We ran DFT-HSE06 on tetragonal Na2H4InO4I in P4/nmm and found that its unit cell volume is 354.9 Å³ and its number of formula units Z is 2.

When orthorhombic Pd6B in Fddd is calculated with DFT-r2SCAN, the unit-cell volume is 784.6 Å³ and the number of atoms in the cell is 56.

When trigonal Mg2Ga2S5 in P-3m1 is calculated with optB88-vdW, the conventional cell volume is 183.0 Å³ and the number of atoms in the cell is 9.

We ran DFT-r2SCAN on cubic Ca2Ta2O6F in Fd-3m and found that its conventional cell volume (88 atoms) is 1104 Å³.

When tetragonal CaMg2Pt3 in P4/mmm is calculated with DFT-PBEsol, the unit cell volume (6 atoms) is 100.2 Å³ and the volume per atom is 16.69 Å³.

We ran GFN1-xTB (tight binding) on orthorhombic InB4P2As3 in Imm2 (remark: doubtful: it relaxed to a cell whose proportions differ from the given one's by over 8%) and found that its volume of the unit cell is 284.5 Å³ and its number of atoms in the cell is 20.

When hexagonal TiS in P6_3/mmc is calculated with WC, the unit-cell volume is 58.01 Å³ and the number of formula units Z is 2.

We ran DFT-HSE06 on cubic Fe6Ga2N in Fm-3m (remark: doubtful) and found that its cell volume (Z = 4) is 451.0 Å³ and its volume per atom is 12.53 Å³.

We ran DFT-r2SCAN on ThIr2Si2 in I4/mmm and found that its cell volume is 171.4 Å³ and its number of formula units Z is 2.

We ran EAM (force field) on orthorhombic Fe4Pt2Au3 in Imm2 and found that its volume of the unit cell is 247.4 Å³, its number of formula units Z is 2 and its volume per atom is 13.75 Å³.

We ran DFT-HSE06 on trigonal Co4Nb2O9 in P-3c1 and found that its cell volume V (30 atoms) is 326.1 Å³.

We ran DFT-r2SCAN on monoclinic YCuTe2 in C2/m and found that its cell volume is 446.6 Å³ and its number of formula units Z is 4.

When tetragonal MgCdSe2 in P-4m2 is calculated with vdW-DF-C09, the volume of the unit cell (8 atoms) is 220.7 Å³ and the volume per atom is 27.59 Å³.

We ran OFR2 on rhombohedral LaNaO2 in R-3m and found that its volume of the conventional unit cell (hexagonal axes, 12 atoms) is 236.9 Å³.

We ran DFT-PBEsol on orthorhombic W2Cr3Mo in Amm2 and found that its conventional cell volume (Z = 2) is 161.6 Å³ and its volume per atom is 13.47 Å³.

When tetragonal Y3Zn2Si in P4/mmm is calculated with DFT-PBEsol, the unit cell volume is 128.7 Å³ and the number of formula units Z is 1.

We ran DFT-PBEsol on NaLiMo2O4 in C2/m and found that its conventional cell volume is 157.0 Å³, its number of atoms in the cell is 16 and its volume per atom is 9.811 Å³.

We ran DFT-r2SCAN on monoclinic BaBi2O6 in C2/c and found that its unit cell volume (Z = 4) is 627.3 Å³ and its volume per atom is 17.43 Å³.

We ran DFT-r2SCAN on CSi11 in C222 and found that its conventional cell volume (Z = 2) is 341.4 Å³.

We ran DFT (LDA) on orthorhombic Fe2CoPtB2 in Fmm2 and found that its unit cell volume (24 atoms) is 222.8 Å³.

We ran DFT-PBEsol on trigonal ScTlS2O8 in P-3m1 and found that its cell volume V is 188.8 Å³, its number of formula units Z is 1 and its volume per atom is 15.74 Å³.

We ran DFT-r2SCAN on rhombohedral BaFe(CO3)2 in R-3 and found that its cell volume (hexagonal axes) is 372.6 Å³, its number of formula units Z is 3 and its volume per atom is 12.42 Å³.

We ran r2SCAN+rVV10 on TiNiGe half-Heusler and found that its unit cell volume is 175.9 Å³ and its number of formula units Z is 4.

We ran DFT-r2SCAN on monoclinic NaGaH3 in P2_1/c and found that its unit-cell volume is 284.0 Å³, its number of formula units Z is 4 and its volume per atom is 14.20 Å³.